Simulation summary

Cr5FeRh6 [Immm, #71]
functional: r²SCAN
cohesive energy: 4.72 eV/atom
states at Fermi level: 0.98 per eV per atom
unenhanced Sommerfeld coefficient: 27.7 mJ/(mol K²)
density: 9.59 g/cm³

Hg2SnS [P2_1/m, #11]
functional: r²SCAN+rVV10
cohesive energy: 2.22 eV/atom
states at Fermi level: 0.13 per eV per atom
unenhanced Sommerfeld coefficient: 1.16 mJ/(mol K²)
density: 8.99 g/cm³
formation energy with spin-orbit coupling: -0.203 eV/atom

In5GaBi [P4/mmm]
functional: r²SCAN
cohesive energy: 2.38 eV/atom
states at Fermi level: 0.49 per eV per atom
unenhanced Sommerfeld coefficient: 8.12 mJ/(mol K²)
density: 7.50 g/cm³
formation energy with spin-orbit coupling: 0.060 eV/atom

Ta2V3Al [R-3m, #166]
functional: r²SCAN
cohesive energy: 5.76 eV/atom
states at Fermi level: 0.94 per eV per atom
unenhanced Sommerfeld coefficient: 13.26 mJ/(mol K²)
density: 9.96 g/cm³
formation energy with spin-orbit coupling: -0.176 eV/atom

In11Sn [P6/mmm]
functional: r²SCAN
cohesive energy: 2.44 eV/atom
states at Fermi level: 0.46 per eV per atom
unenhanced Sommerfeld coefficient: 13.1 mJ/(mol K²)
density: 7.18 g/cm³
formation energy with spin-orbit coupling: 0.036 eV/atom

MgCrB4 [P6/mmm]
functional: r²SCAN
cohesive energy: 5.27 eV/atom
states at Fermi level: 0.28 per eV per atom
unenhanced Sommerfeld coefficient: 3.96 mJ/(mol K²)
density: 3.79 g/cm³

TiV2Al4 [I4/mmm, #139]
functional: r²SCAN
cohesive energy: 4.39 eV/atom
states at Fermi level: 0.38 per eV per atom
unenhanced Sommerfeld coefficient: 6.23 mJ/(mol K²)
density: 4.04 g/cm³

Cr5Rh6Zn [Immm]
functional: r²SCAN
cohesive energy: 4.48 eV/atom
states at Fermi level: 0.92 per eV per atom
unenhanced Sommerfeld coefficient: 26.0 mJ/(mol K²)
density: 9.62 g/cm³

Ca3In12Sn [P4/mmm, #123]
functional: r²SCAN
cohesive energy: 2.68 eV/atom
states at Fermi level: 0.46 per eV per atom
unenhanced Sommerfeld coefficient: 17.3 mJ/(mol K²)
density: 6.45 g/cm³
formation energy with spin-orbit coupling: -0.286 eV/atom